Simulation summary

Nb$_5$Se$_8$ (C2/m) was studied in r2SCAN+rVV10, where its unit-cell volume (Z = 2) equals 541.6 Å³ and its volume per atom equals 20.83 Å³.
Within DFT (r2SCAN), Cu$_3$Hf$_2$Pt$_3$ (Pmmm) is found to have a unit-cell volume (Z = 1) of 121.8 Å³ and a volume per atom of 15.23 Å³.